According to r2SCAN, WAlGe (F222) has an unscreened Drude ħω_p of 3.34 eV, a smallest principal value of unscreened ħω_p of 3.10 eV, a lowest plasmon frequency of 20.21 eV, a solar absorptance of an opaque sample of 53 %, a daylight transmittance of a 10 nm film of 20 % and a hyperbolic spectral bandwidth Δ(ħω) of 0.00 eV.
At the r2SCAN level, PdPtSi (Pnma) shows an unscreened Drude ħω_p of 3.46 eV, a smallest principal value of unscreened ħω_p of 2.76 eV, a lowest plasmon frequency of 19.32 eV, a quasi-static Q$_{LSPR}$ (−ε$_{1}$/ε$_{2}$) at 633 nm of 0.03, a solar absorptance of an opaque sample of 45 % and a daylight transmittance of a 10 nm film of 25 %.
At the r2SCAN level, Zr$_{3}$RhIrAuZn$_{3}$ (P$\bar{6}$, no. 174) shows an unscreened Drude ħω_p of 3.06 eV, a smallest principal value of unscreened ħω_p of 2.60 eV, a lowest plasmon frequency of 13.32 eV, a solar absorptance of an opaque sample of 41 %, a daylight transmittance of a 10 nm film of 18 % and a hyperbolic spectral bandwidth Δ(ħω) of 0.00 eV.
According to r2SCAN, Ba$_{2}$Pd$_{6}$SbAs (R$\bar{3}$m, no. 166) has an unscreened Drude ħω_p of 2.75 eV, a smallest principal value of unscreened ħω_p of 2.13 eV, a lowest plasmon frequency of 10.12 eV, a solar absorptance of an opaque sample of 52 %, a daylight transmittance of a 10 nm film of 30 % and a hyperbolic spectral bandwidth Δ(ħω) of 0.00 eV.
According to r2SCAN, La$_{3}$Al$_{4}$Si$_{4}$ (Immm, no. 71) has an unscreened Drude ħω_p of 3.50 eV, a smallest principal value of unscreened ħω_p of 3.41 eV, a lowest plasmon frequency of 14.16 eV, a quasi-static Q$_{LSPR}$ (−ε$_{1}$/ε$_{2}$) at 633 nm of 0.36, a solar absorptance of an opaque sample of 38 % and a daylight transmittance of a 10 nm film of 29 %.
At the r2SCAN level, Hf$_{4}$SiAs (P4/mcc, no. 124) shows an unscreened Drude ħω_p of 3.80 eV, a smallest principal value of unscreened ħω_p of 2.28 eV, a lowest plasmon frequency of 18.91 eV, a solar absorptance of an opaque sample of 46 %, a daylight transmittance of a 10 nm film of 23 % and a hyperbolic spectral bandwidth Δ(ħω) of 0.00 eV.
At the r2SCAN level, Y$_{2}$NiGa (P4/mmm, no. 123) shows an unscreened Drude ħω_p of 3.47 eV, a smallest principal value of unscreened ħω_p of 2.49 eV, a lowest plasmon frequency of 13.07 eV, a solar absorptance of an opaque sample of 45 %, a daylight transmittance of a 10 nm film of 28 % and a hyperbolic spectral bandwidth Δ(ħω) of 0.00 eV.
At the r2SCAN level, Au$_{8}$Zn$_{3}$In$_{2}$ (Cmmm, no. 65) shows an unscreened Drude ħω_p of 7.18 eV, a smallest principal value of unscreened ħω_p of 7.05 eV, a quasi-static Q$_{LSPR}$ (−ε$_{1}$/ε$_{2}$) at 633 nm of 1.5, a solar absorptance of an opaque sample of 18 %, a daylight transmittance of a 10 nm film of 30 % and a hyperbolic spectral bandwidth Δ(ħω) of 0.00 eV.
According to r2SCAN, BaPtZn$_{3}$ (Cmcm, no. 63) has an unscreened Drude ħω_p of 3.80 eV, a smallest principal value of unscreened ħω_p of 2.47 eV, a lowest plasmon frequency of 10.17 eV, a quasi-static Q$_{LSPR}$ (−ε$_{1}$/ε$_{2}$) at 633 nm of 0.75, a solar absorptance of an opaque sample of 38 % and a daylight transmittance of a 10 nm film of 41 %.
According to r2SCAN, La$_{2}$RhZn$_{16}$ (R3m, no. 160) has an unscreened Drude ħω_p of 3.09 eV, a smallest principal value of unscreened ħω_p of 3.00 eV, a lowest plasmon frequency of 12.65 eV, a quasi-static Q$_{LSPR}$ (−ε$_{1}$/ε$_{2}$) at 633 nm of 0.27, a solar absorptance of an opaque sample of 33 % and a daylight transmittance of a 10 nm film of 18 %.
At the r2SCAN level, CaYAuSi3 (Fmmm) shows an unscreened Drude ħω_p of 3.42 eV, a smallest principal value of unscreened ħω_p of 3.09 eV, a lowest plasmon frequency of 15.13 eV, a solar absorptance of an opaque sample of 54 %, a daylight transmittance of a 10 nm film of 22 % and a hyperbolic spectral bandwidth Δ(ħω) of 0.00 eV.
At the r2SCAN level, CoRh$_{2}$Zn (Fm$\bar{3}$m, no. 225) shows an unscreened Drude ħω_p of 5.14 eV, a quasi-static Q$_{LSPR}$ (−ε$_{1}$/ε$_{2}$) at 633 nm of 0.36, a solar absorptance of an opaque sample of 35 %, a daylight transmittance of a 10 nm film of 18 % and an average imaginary part of the interband relative permittivity (800–2500 nm) of 39.
According to r2SCAN, SrMg$_{2}$Cd$_{4}$ (I4/mmm, no. 139) has an unscreened Drude ħω_p of 4.91 eV, a smallest principal value of unscreened ħω_p of 4.73 eV, a lowest plasmon frequency of 8.73 eV, a quasi-static Q$_{LSPR}$ (−ε$_{1}$/ε$_{2}$) at 633 nm of 0.78, a solar absorptance of an opaque sample of 27 % and a daylight transmittance of a 10 nm film of 18 %.
According to r2SCAN, Rh$_{7}$Sn$_{3}$ (C2/m, no. 12) has an unscreened Drude ħω_p of 2.81 eV, a smallest principal value of unscreened ħω_p of 2.43 eV, a lowest plasmon frequency of 17.59 eV, a quasi-static Q$_{LSPR}$ (−ε$_{1}$/ε$_{2}$) at 633 nm of 0.19, a solar absorptance of an opaque sample of 36 % and a daylight transmittance of a 10 nm film of 15 %.
According to r2SCAN, Y$_{2}$Pd$_{2}$Al (Immm, no. 71) has an unscreened Drude ħω_p of 4.20 eV, a smallest principal value of unscreened ħω_p of 2.79 eV, a lowest plasmon frequency of 12.54 eV, a quasi-static Q$_{LSPR}$ (−ε$_{1}$/ε$_{2}$) at 633 nm of 0.68, a solar absorptance of an opaque sample of 38 % and a daylight transmittance of a 10 nm film of 40 %.
According to r2SCAN, NiIn$_{4}$ (Im$\bar{3}$m, no. 229) has an unscreened Drude ħω_p of 7.63 eV, a lowest plasmon frequency of 11.84 eV, a quasi-static Q$_{LSPR}$ (−ε$_{1}$/ε$_{2}$) at 633 nm of 0.96, a solar absorptance of an opaque sample of 24 %, a daylight transmittance of a 10 nm film of 24 % and an average imaginary part of the interband relative permittivity (800–2500 nm) of 28.
According to r2SCAN, MgZrIn$_{2}$ (I4/mmm, no. 139) has an unscreened Drude ħω_p of 4.08 eV, a smallest principal value of unscreened ħω_p of 2.77 eV, a lowest plasmon frequency of 12.87 eV, a solar absorptance of an opaque sample of 45 %, a daylight transmittance of a 10 nm film of 22 % and a hyperbolic spectral bandwidth Δ(ħω) of 0.00 eV.
According to r2SCAN, Nb2PtGa (Pmmm) has an unscreened Drude ħω_p of 5.33 eV, a smallest principal value of unscreened ħω_p of 3.88 eV, a lowest plasmon frequency of 16.27 eV, a solar absorptance of an opaque sample of 40 %, a daylight transmittance of a 10 nm film of 17 % and a hyperbolic spectral bandwidth Δ(ħω) of 0.00 eV.
At the r2SCAN+rVV10 level, PmPo (Fm$\bar{3}$m, no. 225) shows an unscreened Drude ħω_p of 5.43 eV, a lowest plasmon frequency of 10.12 eV, a quasi-static Q$_{LSPR}$ (−ε$_{1}$/ε$_{2}$) at 633 nm of 0.03, a solar absorptance of an opaque sample of 49 %, a daylight transmittance of a 10 nm film of 74 % and an average imaginary part of the interband relative permittivity (800–2500 nm) of 3.6.
At the r2SCAN level, BaV$_{2}$As$_{2}$ (I4/mmm, no. 139) shows an unscreened Drude ħω_p of 2.73 eV, a smallest principal value of unscreened ħω_p of 1.79 eV, a lowest plasmon frequency of 11.64 eV, a solar absorptance of an opaque sample of 62 %, a daylight transmittance of a 10 nm film of 47 % and a hyperbolic spectral bandwidth Δ(ħω) of 0.00 eV.
At the r2SCAN+rVV10 level, PtPSe4 (C2/m, no. 12) shows an unscreened Drude ħω_p of 2.47 eV, a smallest principal value of unscreened ħω_p of 1.56 eV, a lowest plasmon frequency of 20.92 eV, a solar absorptance of an opaque sample of 59 %, a daylight transmittance of a 10 nm film of 31 % and a hyperbolic spectral bandwidth Δ(ħω) of 0.16 eV.
According to r2SCAN, Hf$_{2}$Cd (I4/mmm, no. 139) has an unscreened Drude ħω_p of 3.67 eV, a smallest principal value of unscreened ħω_p of 3.42 eV, a lowest plasmon frequency of 13.53 eV, a quasi-static Q$_{LSPR}$ (−ε$_{1}$/ε$_{2}$) at 633 nm of 0.02, a solar absorptance of an opaque sample of 43 % and a daylight transmittance of a 10 nm film of 24 %.
According to r2SCAN, Cu$_{2}$SbAs (Amm2, no. 38) has an unscreened Drude ħω_p of 6.00 eV, a smallest principal value of unscreened ħω_p of 3.00 eV, a lowest plasmon frequency of 15.96 eV, a quasi-static Q$_{LSPR}$ (−ε$_{1}$/ε$_{2}$) at 633 nm of 0.87 and a solar absorptance of an opaque sample of 36 %.
According to r2SCAN, Ta$_{2}$W$_{5}$Mo$_{5}$ (C2/m, no. 12) has an unscreened Drude ħω_p of 6.49 eV, a smallest principal value of unscreened ħω_p of 6.20 eV, a lowest plasmon frequency of 15.34 eV, a quasi-static Q$_{LSPR}$ (−ε$_{1}$/ε$_{2}$) at 633 nm of 0.01, a solar absorptance of an opaque sample of 36 % and a daylight transmittance of a 10 nm film of 17 %.
According to r2SCAN, Cr$_{5}$Pt$_{3}$ (Cmmm, no. 65) has an unscreened Drude ħω_p of 4.11 eV, a smallest principal value of unscreened ħω_p of 4.02 eV, a lowest plasmon frequency of 11.47 eV, a solar absorptance of an opaque sample of 41 %, a daylight transmittance of a 10 nm film of 17 % and a hyperbolic spectral bandwidth Δ(ħω) of 0.00 eV.
At the r2SCAN level, Ca$_{6}$Al$_{2}$NF (Fm$\bar{3}$m, no. 225) shows an unscreened Drude ħω_p of 3.57 eV, a lowest plasmon frequency of 1.19 eV, an energy width of the transparent range above the plasmon of 0.00 eV, a solar absorptance of an opaque sample of 60 %, a daylight transmittance of a 10 nm film of 46 % and an average imaginary part of the interband relative permittivity (800–2500 nm) of 1.6.
According to r2SCAN, Ca$_{2}$IrPdP$_{2}$ (Pmc2$_{1}$, no. 26) has an unscreened Drude ħω_p of 2.71 eV, a smallest principal value of unscreened ħω_p of 1.98 eV, a lowest plasmon frequency of 16.41 eV, a solar absorptance of an opaque sample of 57 %, a daylight transmittance of a 10 nm film of 37 % and a hyperbolic spectral bandwidth Δ(ħω) of 0.00 eV.
According to r2SCAN, ScZrPtGa (Amm2, no. 38) has an unscreened Drude ħω_p of 3.39 eV, a smallest principal value of unscreened ħω_p of 2.48 eV, a lowest plasmon frequency of 14.25 eV, a quasi-static Q$_{LSPR}$ (−ε$_{1}$/ε$_{2}$) at 633 nm of 0.04, a solar absorptance of an opaque sample of 43 % and a daylight transmittance of a 10 nm film of 25 %.
According to r2SCAN+rVV10, PdGe$_{2}$Te$_{4}$ (R$\bar{3}$m, no. 166) has an unscreened Drude ħω_p of 2.31 eV, a smallest principal value of unscreened ħω_p of 1.82 eV, a lowest plasmon frequency of 17.31 eV, a quasi-static Q$_{LSPR}$ (−ε$_{1}$/ε$_{2}$) at 633 nm of 0.13, a solar absorptance of an opaque sample of 42 % and a daylight transmittance of a 10 nm film of 25 %.
According to r2SCAN, Ba$_{2}$Pt$_{6}$AsP (R$\bar{3}$m, no. 166) has an unscreened Drude ħω_p of 3.11 eV, a smallest principal value of unscreened ħω_p of 2.18 eV, a lowest plasmon frequency of 11.67 eV, a solar absorptance of an opaque sample of 47 %, a daylight transmittance of a 10 nm film of 29 % and a hyperbolic spectral bandwidth Δ(ħω) of 0.00 eV.
At the r2SCAN level, Zn$_{5}$Al$_{3}$ (R$\bar{3}$m, no. 166) shows an unscreened Drude ħω_p of 10.36 eV, a smallest principal value of unscreened ħω_p of 9.54 eV, a lowest plasmon frequency of 13.94 eV, a quasi-static Q$_{LSPR}$ (−ε$_{1}$/ε$_{2}$) at 633 nm of 1.3, a solar absorptance of an opaque sample of 13 % and a daylight transmittance of a 10 nm film of 13 %.
At the r2SCAN level, In12Sn3Bi (P4/mmm) shows an unscreened Drude ħω_p of 7.92 eV, a smallest principal value of unscreened ħω_p of 6.38 eV, a lowest plasmon frequency of 11.49 eV, a quasi-static Q$_{LSPR}$ (−ε$_{1}$/ε$_{2}$) at 633 nm of 1.5, a solar absorptance of an opaque sample of 14 % and a daylight transmittance of a 10 nm film of 13 %.